In experiments on BiPtTe (C2, Pa-3), the superconducting temperature is 1.15 K. Within PBEsol+SOC, bismuth platinum telluride (BiPtTe) in P2_13 is found to have an electron phonon coupling lambda of 0.59, a three lowest branches share of lambda of 23 %, a superconducting temperature of 1.3 K, a superconducting temperature anisotropic of 1.6 K, a superconducting temperature by McMillan's formula of 1.4 K and a superconducting temperature by Allen and Dynes formula of 1.5 K.
the InS (100)/TiO2 (101) [I4_1/amd] heterojunction was studied in r2SCAN+rVV10 with HSE06 band edges, where its valence offset (film less substrate) equals 0.0952 eV and its conduction offset (film less substrate) equals -1.61 eV.
Within r2SCAN+rVV10, Ni3Ge (100)/VRh3 (100) is found to have a work of separation of 5.49 J/m², a shortest distance across of 2.32 Å and a contact potential of 0.229 eV.
The 237Np Mössbauer effect in rubidium sodium neptunium oxide (RbNa2Np2O7) in P-1 was studied in r2SCAN meta-GGA, where its mean isomer shift against NpAl2 equals -46 mm/s.